formula & space group & functional & remark & result \\
\hline
IrCuAl2 & Fm-3m & HISS & - & cell volume V 212.0 Å³; number of atoms in the cell 16 \\
Ni$_{4}$GeSi$_{3}$ & R3, No. 146 & SevenNet-0 (machine-learned potential) & - & conventional cell volume (hexagonal axes) 283.4 Å³; number of formula units Z 3; volume per atom 11.81 Å³ \\
ScHfPt6 & P4/mmm & DFT-PBEsol & - & cell volume V (Z = 1) 124.5 Å³ \\
Sn3C & P3m1 & DFT-PBEsol & - & volume of the conventional unit cell (4 atoms) 91.74 Å³ \\
W$_{3}$Ti & P4/mmm, No. 123 & DFT-r2SCAN & - & cell volume 63.40 Å³; number of atoms in the cell 4 \\
Rh$_{2}$CuH$_{2}$ & I4/mmm, No. 139 & DFT-r2SCAN & - & cell volume (Z = 2) 88.20 Å³ \\
MnTe & P6$_{3}$/mmc, No. 194 & MACE-MPA-0 (machine-learned potential) & not the ground state & unit-cell volume (Z = 2) 95.69 Å³ \\
Sm$_{2}$S$_{2}$IBr & Pc, No. 7 & DFT-PBE & - & cell volume V 349.8 Å³; number of atoms in the cell 12 \\
TaAl5 & P6322 & PET-OMAD-S (machine-learned potential) & - & unit cell volume (Z = 2) 190.1 Å³ \\
α-As2Te3 & C2/m & r2SCAN+D4 & - & unit cell volume 591.4 Å³; number of formula units Z 4 \\
EuPdPb & Pnma, No. 62 & PBE+U & - & cell volume 313.7 Å³; number of atoms in the cell 12 \\
SrInSnH & P3m1 & DFT-r2SCAN & - & unit cell volume 99.25 Å³; number of formula units Z 1 \\
Ca$_{2}$AuGa & Fm$\bar{3}$m, No. 225 & SCAN & - & cell volume V 372.2 Å³; number of atoms in the cell 16 \\
In$_{2}$SeS & Pnma, No. 62 & r2SCAN+D3(BJ) & - & unit cell volume 451.2 Å³; number of atoms in the cell 16 \\
Na$_{2}$HgF$_{6}$ & Pnnm, No. 58 & DFT-r2SCAN & - & volume of the conventional unit cell (18 atoms) 284.9 Å³; volume per atom 15.83 Å³ \\
Ba2CuAg & R3m & DFT (LDA) & - & unit-cell volume (hexagonal axes, 12 atoms) 417.8 Å³ \\